formula  symmetry  case  method  result  experimental value
Zn8TeSe7  F-43m  -  r2SCAN meta-GGA  bulk over shear modulus 2.14; longitudinal sound speed 4.37 km/s; transverse sound speed 2.34 km/s; mean sound speed 2.62 km/s; Debye temperature 272 K; minimum lattice thermal conductivity 0.61 W/(m K)  -
ScTiRhPt  F-43m  -  r2SCAN meta-GGA  reflectance (450 nm) 33 %; reflectance (550 nm) 31 %; reflectance (633 nm) 49 %; reflectance (650 nm) 53 %  -
Rb2HoTmSe4  P2/m  -  r2SCAN+rVV10  hole mass (along a) 0.50 m_e; hole mass (along b) 0.50 m_e; hole mass (normal to the ab plane) 3.5 m_e  -
InMg<sub>2</sub>N<sub>4</sub>P  Pmn2<sub>1</sub>  -  r2SCANh  formation energy -0.87 eV/atom  -
junction between AlAs<sub>0.4375</sub>Sb<sub>0.5625</sub> and In<sub>0.6875</sub>Al<sub>0.3125</sub>As (substrate: In<sub>0.8125</sub>Al<sub>0.1875</sub>As(001))  -  -  HSE06 with spin–orbit coupling  electron barrier from the first layer into the second -0.687 eV; hole barrier from the first layer into the second 0.140 eV; calculated first layer's gap 1.440 eV; calculated second layer's gap 0.894 eV  -
B<sub>3</sub>Cr<sub>5</sub>  I4/mcm  -  r2SCAN+DMFT at 600 K with a fixed double counting, paramagnetic  paramagnet's gap by DMFT 0.0 eV; mass enhancement by DMFT 1.25; electronic heat capacity coefficient γ by DMFT, per formula unit 15.5 mJ/(mol K²); largest instantaneous local moment along one axis by DMFT 1.87 μB; paramagnet's largest lasting local moment along one axis by DMFT 0.16 μB  band gap = 0 eV (metallic, no gap)
AlC<sub>2</sub>NSi<sub>2</sub>  P3m1  -  an optimally tuned hybrid  calculated band gap 2.84 eV  -
Pd5AlSn  P4/mmm  -  r2SCAN meta-GGA  states at the Fermi level per eV per atom of its element (Pd 4d) 0.17; states at the Fermi level per eV per atom of its element (Al 3p) 0.47; states at the Fermi level per eV per atom of its element (Sn 5s) 0.11; states at the Fermi level per eV per atom of its element (Sn 5p) 0.26  -
Cl<sub>8</sub>Pu<sub>2</sub>Sn  C2/m  -  r2SCAN+rVV10  field gradient Vzz (Sn) 7.97 ×10²¹ V/m²; field gradient's asymmetry (Sn) 0.02  -
MnN<sub>2</sub>Sr  P2<sub>1</sub>/c  -  r2SCAN meta-GGA  elastic constant (C44) 37.0 GPa; elastic constant (C55) 49.4 GPa; elastic constant (C66) 35.5 GPa; elastic constant (C15) -1.1 GPa; elastic constant (C25) -0.3 GPa; elastic constant (C35) -11.5 GPa  -
LaNi<sub>2</sub>Rh<sub>3</sub>  P6/mmm  -  r2SCAN meta-GGA  interband ε2 (0.5 eV) 105; interband ε2 (0.75 eV) 59; interband ε2 (1 eV) 47; interband ε2 (1.25 eV) 46; interband ε2 (1.5 eV) 36; interband ε2 (2 eV) 26  -
CaIn2Se4  Fd-3m  -  DFT (PBEsol)  bulk modulus 52 GPa  -
Ba<sub>4</sub>Sb<sub>4</sub>Ti  P4<sub>2</sub>/nmc  tin substitutional on antimony (Sn<sub>Sb</sub>)  r2SCAN+rVV10 with HSE06 band edges  zero phonon line (hole capture at charge -1) 0.65 eV; relaxation energy (hole capture at charge -1) 0.18 eV; mean phonon energy (hole capture at charge -1) 20 meV; lower bound on the Huang Rhys factor (hole capture at charge -1) 8.8; classical barrier to nonradiative capture (hole capture at charge -1) 0.31 eV; emission peak if radiative (hole capture at charge -1) 0.47 eV  -
Ga<sub>2</sub>Ni  I4/mmm  -  r2SCAN meta-GGA  resistivity times mean free path along worst axis 13.1 ×10⁻¹⁶ Ω m²  -
Ba<sub>3</sub>In<sub>2</sub>O<sub>11</sub>Zn<sub>5</sub>  F-43m  (100) facet, top layer half a layer of Zn, then Ba, from the bulk band edges  HSE06 hybrid DFT  surface electron affinity 1.21 eV  -
Ba<sub>3</sub>CaNp<sub>2</sub>O<sub>9</sub>  C2/m  -  r2SCAN meta-GGA  electron effective mass 13.00 m_e  -